With r²SCAN+U, we obtain for VFeO4 (space group I-4, no. 82) a n(Fe 3d) per atom summed over filled states of 5.6, an occupied Fe 3d band center relative to the valence band maximum of -4.89 eV, a n(V 3d) per atom summed over filled states of 2.9, an occupied V 3d band center relative to the valence band maximum of -2.93 eV, a n(O 2p) per atom summed over filled states of 4.9 and an occupied O 2p band center relative to the valence band maximum of -1.94 eV.
With DFT (r2SCAN), we obtain for Zn4HfSc (space group F-43m, no. 216) a n(Sc 3d) per atom summed over filled states of 2.2, a Sc 3d-band center vs. EF (occupied states) of -1.31 eV, a n(Hf 5d) per atom summed over filled states of 3.6, a Hf 5d-band center vs. EF (occupied states) of -1.64 eV, a n(Zn 3d) per atom summed over filled states of 9.9 and a Zn 3d-band center vs. EF (occupied states) of -7.39 eV.